Task: estimate the r2SCAN result for CoAl3 (space group P63/mmc).
Answer: unit-cell volume (8 atoms) 110.0 Å³

Task: estimate the PBE result for ordered Hf0.5Zr0.5S2 (space group P-4m2).
Answer: unit cell volume 123.8 Å³ and number of atoms in the cell 6

Task: estimate the PBEsol result for GaP (space group P42/mnm).
Answer: unit-cell volume 169.6 Å³, number of atoms in the cell 8 and volume per atom 21.20 Å³

Q: What does rev-vdW-DF2 give for Re2MoTe6 (space group C2/m)?
A: The cell volume (Z = 2) is 445.5 Å³.

Task: estimate the r2SCAN+rVV10 result for Sn3SeTe2 (space group P-3m1).
Answer: cell volume 180.4 Å³ and number of atoms in the cell 6

Task: estimate the PBEsol result for kagome FeGe.
Answer: unit cell volume (Z = 3) 82.67 Å³

Q: What does LDA give for Na3ClBr2 (space group P-3m1)?
A: The unit cell volume (6 atoms) is 138.7 Å³ and the volume per atom is 23.11 Å³.

Q: What does rev-vdW-DF2 give for ScPtPdIn (space group F-43m)?
A: The cell volume is 282.1 Å³, the number of atoms in the cell is 16 and the volume per atom is 17.63 Å³.

Task: estimate the PBE result for Sr2RuNbO6 (space group I4/m).
Answer: cell volume V 256.4 Å³, number of atoms in the cell 20 and volume per atom 12.82 Å³

Q: What does r2SCAN give for V4Si (space group R32)?
A: The unit cell volume (hexagonal axes) is 1546 Å³ and the number of formula units Z is 24.

Q: What does SevenNet-0 (machine-learned potential) give for otavite (CdCO3) (space group R-3c)?
A: The unit-cell volume (hexagonal axes, 30 atoms) is 360.6 Å³.

Task: estimate the CHGNet 0.3.0+D3(BJ) (machine-learned potential) result for TiGeO4 (space group I41/a).
Answer: unit cell volume 234.6 Å³ and number of formula units Z 4

Q: What does r2SCAN+U give for SrGa3Cr9O19 (space group P63/mmc)?
A: The cell volume V is 661.8 Å³, the number of formula units Z is 2 and the volume per atom is 10.34 Å³.

Q: What does r2SCAN give for Sr6Ru5O18 (space group P3)?
A: The unit cell volume (29 atoms) is 374.1 Å³ and the volume per atom is 12.90 Å³.

Q: What does PBE give for YAlO3 (space group R-3c)?
A: The unit cell volume (hexagonal axes, 30 atoms) is 310.8 Å³.

Task: estimate the r2SCAN result for Ra2PoO5 (space group C2/c).
Answer: unit-cell volume 577.6 Å³ and number of formula units Z 4

Q: What does r2SCAN give for MgHfMn2 (space group P1)?
A: The volume of the conventional unit cell (72 atoms) is 1274 Å³.

Task: estimate the PBEsol result for Y2Pd6B (space group Fm-3m).
Answer: cell volume (Z = 4) 568.1 Å³ and volume per atom 15.78 Å³

Q: What does PET-MAD-S 1.6 (machine-learned potential) give for Cu2HfWO6 (space group R-3)?
A: The unit cell volume (hexagonal axes, 30 atoms) is 333.4 Å³.

Task: estimate the r2SCAN result for D019 Fe3Sn.
Answer: volume of the unit cell 113.4 Å³ and number of atoms in the cell 8

Q: What does PBEsol give for MgCdSe2 (space group P-4m2)?
A: The cell volume is 108.6 Å³ and the number of formula units Z is 1.

Task: estimate the PBEsol result for ordered FeIrMnAl0.75Ga0.25 (space group P-43m).
Answer: conventional cell volume (16 atoms) 205.4 Å³

Task: estimate the PET-OMat-S (machine-learned potential) result for WN (space group Pnma).
Answer: volume of the conventional unit cell (8 atoms) 82.47 Å³

Task: estimate the r2SCAN result for Co4Ni5Pt (space group Amm2).
Answer: cell volume V 223.0 Å³, number of formula units Z 2 and volume per atom 11.15 Å³

Task: estimate the r2SCAN+D3(BJ) result for Au2ZrAl (space group P4/mmm).
Answer: unit cell volume (Z = 1) 69.48 Å³

Task: estimate the PET-MAD-S 1.6+D3(BJ) (machine-learned potential) result for beta-NaFeO2-type ZnGeN2.
Answer: conventional cell volume 179.7 Å³, number of formula units Z 4 and volume per atom 11.23 Å³

Task: estimate the PBEsol result for NiCuMg (space group P3m1).
Answer: cell volume 78.12 Å³ and number of formula units Z 2

Task: estimate the r2SCAN result for LaNi3Rh2 (space group Cmmm).
Answer: unit cell volume 183.0 Å³ and number of formula units Z 2

Q: What does HSE06 give for RbBaSbCl6 (space group P312)?
A: The unit cell volume is 345.9 Å³ and the number of formula units Z is 1.

Task: estimate the PBE result for h-WO3 (space group P6/mmm).
Answer: unit-cell volume 184.8 Å³, number of formula units Z 3 and volume per atom 15.40 Å³

Task: estimate the PBEsol result for Mg4SnTeSe4 (space group Cm).
Answer: unit cell volume (20 atoms) 572.5 Å³ and volume per atom 28.62 Å³

Q: What does HSE06 give for RaPtCl6 (space group R-3m)?
A: The volume of the unit cell (hexagonal axes) is 665.2 Å³ and the number of formula units Z is 3.